First-principles data

We ran r2SCAN+rVV10 on amorphous Sb17Ge15Te47S21 (remark: a learned potential made the glass) and found that its vibrational entropy at 300 K is 5.32 k_B per atom and its zero-point energy is 24.5 meV atom⁻¹. We ran r2SCAN+rVV10 on germanium-silicon-tellurium glass (43 at.% Ge, 19 at.% Si and 38 at.% Te) (remark: a learned potential made the glass) and found that its vibrational entropy at 300 K is 4.64 k_B per atom and its zero-point energy is 30.2 meV atom⁻¹. When amorphous Sn56In20Si15Ga9 oxide is calculated with r2SCAN+rVV10 (remark: a learned potential made the glass), the vibrational entropy at 300 K is 2.30 k_B per atom and the zero-point energy is 73.1 meV atom⁻¹. When In-Sn-Al-O glass (cation ratio In:Sn:Al = 41:36:23) is calculated with r2SCAN+rVV10 (remark: a learned potential made the glass), the vibrational entropy at 300 K is 2.33 k_B per atom and the zero-point energy is 70.2 meV atom⁻¹.